Calculated properties

hexagonal Mo₂Co₃Ag (P6̄m2, no. 187)
functional: MACE-MPA-0 (machine-learned potential)
G_VRH: 46.94 GPa
Young's modulus (Voigt–Reuss–Hill average): 129.4 GPa
stiffness matrix element C11: 258.2 GPa
stiffness matrix element C12: 179.7 GPa
stiffness matrix element C13: 117.9 GPa
stiffness matrix element C33: 259.6 GPa

BaAg2SiTe2S2 (C2)
functional: HSE06
calculated band gap E_g: 1.31 eV

orthorhombic UO₂Cl₂ (Pnma, no. 62), N_{O} center, Wyckoff position 4c at (0.33, 0.25, 0.29)
functional: r2SCAN with HSE06 band edges
remark: further charges may be stable
transition level ε(3+/2+) measured from the VBM: 0.22 eV
transition level ε(3+/2+) measured down from the CBM: 3.21 eV
transition level ε(2+/0) measured from the VBM: 0.97 eV
transition level ε(2+/0) measured down from the CBM: 2.46 eV
transition level ε(0/−) measured from the VBM: 1.06 eV
transition level ε(0/−) measured down from the CBM: 2.37 eV

Ta3Nb3Sn2 (R32), spin-orbit: if heavy
functional: Eliashberg theory (on r2SCAN's linear response, with PBEsol's spin-orbit correction)
isotropic Eliashberg T_c (r2SCAN, SOC-corrected where applicable): 21.6 K
anisotropic Migdal–Eliashberg critical temperature T_c (r²SCAN, SOC-corrected where applicable): 21.8 K
electron-phonon coupling constant: 2.05
logarithmically averaged phonon energy ħω_log: 11.5 meV
Sommerfeld constant from r2SCAN with any spin-orbit coupling correction included: 88.52 mJ/(mol K²)
intrinsic London penetration depth from r²SCAN, with any correction for spin-orbit coupling: 102 nm

orthorhombic TlIr₂F₁₁ (Ibam, no. 72)
functional: r²SCAN
saturation magnetisation μ_0M_s: 0.19 T

orthorhombic FePd₂ (Immm, no. 71)
functional: r²SCAN
plasma frequency ω_p: 6.06 eV
v_F,rms: 6.54 ×10⁵ m/s
ρ_0λ product: 10.4 ×10⁻¹⁶ Ω m²
min. plasma freq.: 5.55 eV
maximum Drude plasma frequency: 6.60 eV
ρλ product along the best axis: 8.62 ×10⁻¹⁶ Ω m²

Ba4MgZn (P4/mmm)
functional: SevenNet-0 (machine-learned potential)
lowest zone-centre optic mode frequency (negative when imaginary): 16.70 1/cm

monoclinic AlNbO₄ (P2/c, no. 13), +2% biaxial strain in (100), no Poisson relaxation
functional: evGW0@r2SCAN
calculated minimum vertical band gap: 5.246 eV

orthorhombic WTaMo₄ (Cmmm, no. 65)
functional: GGA-PBEsol
calculated band gap E_g: 0.00 eV

tetragonal ZrCuCd₂ (I4/mmm, no. 139)
functional: phonons alone in r2SCAN, at 300 K
electronic mean free path ℓ at room temperature from r²SCAN, with any spin–orbit coupling correction included: 7.6 nm
phonon-limited electrical resistivity at room temperature: 23.71 μΩ cm

monoclinic Ag₄AuZn₁₀ (C2/m, no. 12)
functional: r²SCAN
average Bader charge of Ag: -0.36 e
average Bader charge of Au: -0.83 e
average Bader charge of Zn: 0.22 e

Pm3̄m BaZrO₃(100) covered by Fd3̄m Si(100)
functional: r2SCAN+rVV10
interface separation energy: 1.24 J m⁻²
shortest film–substrate distance: 1.72 angstrom
interface dipole barrier: 2.03 eV